First-principles data

## NiCoP4O12 in C2/c, at 300 K
r²SCAN+U results
lattice thermal conductivity κ_L in the a direction: 1.7 W/m-K
lattice thermal conductivity κ_l in the b direction: 2.0 W/m-K
c-axis lattice thermal conductivity: 1.9 W/m-K

## LuGaO3 in P63cm, no. 185, 600 K
DFT (r2SCAN) results
lattice thermal conductivity κ_L in the a direction: 6.6 W/m-K
lattice thermal conductivity κ_l in the b direction: 6.6 W/m-K
c-axis lattice thermal conductivity: 8.0 W/m-K

## ZnBeTe2 in I-42d, at 600 K
r²SCAN+rVV10 results
lattice thermal conductivity κ_L in the a direction: 7.5 W/m-K
lattice thermal conductivity κ_l in the b direction: 7.5 W/m-K
c-axis lattice thermal conductivity: 7.0 W/m-K

## CuAu-ordered InGaP2 in P-4m2, at 600 K
DFT (r2SCAN) results
lattice component of thermal conductivity (κ_l): 23 W/m-K
κ_lat without phonon-isotope scattering: 23 W/m-K
lattice thermal conductivity at a grain size of 100 nm: 9.3 W/m-K
lattice thermal diffusivity: 13 mm²/s
constant-volume volumetric heat capacity ρc_v: 1.76 MJ/(m³ K)
heat-capacity-weighted anharmonic phonon linewidth as a percentage of frequency: 0.82

## InAlSb2 in P-4m2, at 300 K
r²SCAN+rVV10 results
lattice thermal conductivity κ_L in the a direction: 17 W/m-K
lattice thermal conductivity κ_l in the b direction: 17 W/m-K
c-axis lattice thermal conductivity: 14 W/m-K

## Ba2Co(AsO4)2 in P-1, no. 2, 600 K
r²SCAN+U results
lattice thermal conductivity κ_L in the a direction: 1.4 W/m-K
lattice thermal conductivity κ_l in the b direction: 1.0 W/m-K
c-axis lattice thermal conductivity: 1.0 W/m-K

## SrZnOS (strontium zinc oxysulfide) in P63mc, no. 186, 300 K
DFT (r2SCAN) results
lattice thermal conductivity κ_L in the a direction: 6.1 W/m-K
lattice thermal conductivity κ_l in the b direction: 6.1 W/m-K
c-axis lattice thermal conductivity: 5.2 W/m-K

## FeAs3O9 in Cc, no. 9, 600 K
r²SCAN+U results
lattice component of thermal conductivity (κ_l): 1.4 W/m-K
κ_lat without phonon-isotope scattering: 1.4 W/m-K
lattice thermal conductivity at a grain size of 100 nm: 1.3 W/m-K
lattice thermal diffusivity: 0.51 mm²/s
constant-volume volumetric heat capacity ρc_v: 2.70 MJ/(m³ K)
heat-capacity-weighted anharmonic phonon linewidth as a percentage of frequency: 6.6

## RhSeF in C2/m, no. 12, 300 K
r²SCAN+rVV10 results
lattice component of thermal conductivity (κ_l): 16 W/m-K
κ_lat without phonon-isotope scattering: 16 W/m-K
lattice thermal conductivity at a grain size of 100 nm: 10 W/m-K
lattice thermal diffusivity: 7.3 mm²/s
constant-volume volumetric heat capacity ρc_v: 2.23 MJ/(m³ K)
heat-capacity-weighted anharmonic phonon linewidth as a percentage of frequency: 0.96

## CmHCl2 in R3m, at 300 K
r²SCAN+rVV10 results
lattice component of thermal conductivity (κ_l): 9.1 W/m-K
κ_lat without phonon-isotope scattering: 9.1 W/m-K
lattice thermal conductivity at a grain size of 100 nm: 5.5 W/m-K
lattice thermal diffusivity: 6.0 mm²/s
constant-volume volumetric heat capacity ρc_v: 1.52 MJ/(m³ K)
heat-capacity-weighted anharmonic phonon linewidth as a percentage of frequency: 1.5

## Sc3O2F5 in Pnma, at 600 K
DFT (r2SCAN) results
lattice thermal conductivity κ_L in the a direction: 3.5 W/m-K
lattice thermal conductivity κ_l in the b direction: 2.1 W/m-K
c-axis lattice thermal conductivity: 2.6 W/m-K

## CeS2 in Pnma, at 300 K
DFT (r2SCAN) results
lattice thermal conductivity κ_L in the a direction: 3.0 W/m-K
lattice thermal conductivity κ_l in the b direction: 2.2 W/m-K
c-axis lattice thermal conductivity: 3.0 W/m-K